Computed values

C₂₄H₁₆Au₂N₈Pt (P1̄, no. 2) / r2SCAN+rVV10 / E_f 0.1 eV atom⁻¹
RbKCeBr₆ (P3̄1c, no. 163) / r2SCAN+rVV10 / E_f -1.9 eV atom⁻¹
SrZn2In (R3m) / PBEsol / E_f -0.2 eV atom⁻¹
Sr₂CeO₄ (Pbam, no. 55) / PBEsol / E_f -3.1 eV atom⁻¹